DFT results

BiInSe2 [#160] was studied in r²SCAN+rVV10, where its field gradient Vzz (Bi) equals 1.73 ×10²¹ V/m², its field gradient's asymmetry (Bi) equals 0.00, its quadrupole coupling size (Bi) equals 17.7 MHz, its highest NQR line (Bi) equals 2.94 MHz, its field gradient Vzz (In) equals -3.52 ×10²¹ V/m² and its field gradient's asymmetry (In) equals 0.00.
Within r2SCAN meta-GGA, Nb2V3Si [#166] is found to have a field gradient Vzz (Nb) of -2.52 ×10²¹ V/m², a field gradient's asymmetry (Nb) of 0.00, a quadrupole coupling size (Nb) of 19.5 MHz, a highest NQR line (Nb) of 3.25 MHz, a field gradient Vzz (V) of 1.64 ×10²¹ V/m² and a field gradient's asymmetry (V) of 0.77.
Cu2Ag2Au3 [Cmmm] was studied in r2SCAN meta-GGA, where its field gradient Vzz (Cu) equals -0.99 ×10²¹ V/m², its field gradient's asymmetry (Cu) equals 0.15, its quadrupole coupling size (Cu) equals 5.29 MHz, its highest NQR line (Cu) equals 2.66 MHz, its field gradient Vzz (Ag) equals -1.86 ×10²¹ V/m² and its field gradient's asymmetry (Ag) equals 0.90.
BaTaF7 [#14] was studied in r2SCAN meta-GGA, where its field gradient Vzz (Ba) equals 12.1 ×10²¹ V/m², its field gradient's asymmetry (Ba) equals 0.32, its quadrupole coupling size (Ba) equals 68.8 MHz, its highest NQR line (Ba) equals 35.0 MHz, its field gradient Vzz (Ta) equals -4.88 ×10²¹ V/m² and its field gradient's asymmetry (Ta) equals 0.38.
Within r2SCAN meta-GGA, NiAl2Si [#164] is found to have a field gradient Vzz (Ni) of 0.95 ×10²¹ V/m², a field gradient's asymmetry (Ni) of 0.00, a quadrupole coupling size (Ni) of 3.71 MHz, a highest NQR line (Ni) of 1.85 MHz, a field gradient Vzz (Al) of 1.42 ×10²¹ V/m² and a field gradient's asymmetry (Al) of 0.00.
Within r2SCAN meta-GGA, Na2ZnH4 [#62] is found to have a field gradient Vzz (Zn) of -1.29 ×10²¹ V/m², a field gradient's asymmetry (Zn) of 0.52, a quadrupole coupling size (Zn) of 3.80 MHz and a highest NQR line (Zn) of 1.09 MHz.
Sc2RhAg [#123] was studied in r2SCAN meta-GGA, where its field gradient Vzz (Sc) equals -0.41 ×10²¹ V/m², its field gradient's asymmetry (Sc) equals 0.00, its quadrupole coupling size (Sc) equals 2.18 MHz, its highest NQR line (Sc) equals 0.467 MHz, its field gradient Vzz (Rh) equals -0.06 ×10²¹ V/m² and its field gradient's asymmetry (Rh) equals 0.00.
Within r²SCAN+U, Pu2Br3Cl [#12] is found to have a field gradient Vzz (Cl) of -0.44 ×10²¹ V/m², a field gradient's asymmetry (Cl) of 0.48, a quadrupole coupling size (Cl) of 0.871 MHz and a highest NQR line (Cl) of 0.452 MHz.
Within r2SCAN meta-GGA, Cs2ZnSiO4 [Cmc21] is found to have a field gradient Vzz (Zn) of 7.67 ×10²¹ V/m², a field gradient's asymmetry (Zn) of 0.01, a quadrupole coupling size (Zn) of 22.6 MHz, a highest NQR line (Zn) of 6.79 MHz, a field gradient Vzz (Si) of 0.88 ×10²¹ V/m² and a field gradient's asymmetry (Si) of 0.54.
Within r²SCAN+U, Sr2FeWO6 [#2] is found to have a field gradient Vzz (W) of -2.01 ×10²¹ V/m² and a field gradient's asymmetry (W) of 0.48.
La2NiSn2 [#12] was studied in r2SCAN meta-GGA, where its field gradient Vzz (Ni) equals 5.73 ×10²¹ V/m², its field gradient's asymmetry (Ni) equals 0.08, its quadrupole coupling size (Ni) equals 22.4 MHz and its highest NQR line (Ni) equals 11.2 MHz.
CuNi2Mn3(PO4)6 [P1] was studied in r²SCAN+U, where its field gradient Vzz (Cu) equals 29.8 ×10²¹ V/m², its field gradient's asymmetry (Cu) equals 0.06, its quadrupole coupling size (Cu) equals 158 MHz and its highest NQR line (Cu) equals 79.2 MHz.
CaNb2O4 [#57] was studied in r2SCAN meta-GGA, where its field gradient Vzz (Ca) equals -4.46 ×10²¹ V/m², its field gradient's asymmetry (Ca) equals 0.58, its quadrupole coupling size (Ca) equals 4.40 MHz and its highest NQR line (Ca) equals 0.911 MHz.
Within r2SCAN meta-GGA, Y5Al2Ge [#140] is found to have a field gradient Vzz (Al) of -1.11 ×10²¹ V/m², a field gradient's asymmetry (Al) of 0.60, a quadrupole coupling size (Al) of 3.92 MHz, a highest NQR line (Al) of 1.11 MHz, a field gradient Vzz (Ge) of 1.06 ×10²¹ V/m² and a field gradient's asymmetry (Ge) of 0.00.
In3SnBi2 [#15] was studied in r²SCAN+rVV10, where its field gradient Vzz (Sn) equals -10.1 ×10²¹ V/m², its field gradient's asymmetry (Sn) equals 0.05, its field gradient Vzz (Bi) equals -21.9 ×10²¹ V/m², its field gradient's asymmetry (Bi) equals 0.80, its quadrupole coupling size (Bi) equals 223 MHz and its highest NQR line (Bi) equals 35.2 MHz.
Within r2SCAN meta-GGA, Ba3Al2F12 [#58] is found to have a field gradient Vzz (Al) of -0.92 ×10²¹ V/m², a field gradient's asymmetry (Al) of 0.31, a quadrupole coupling size (Al) of 3.25 MHz and a highest NQR line (Al) of 0.957 MHz.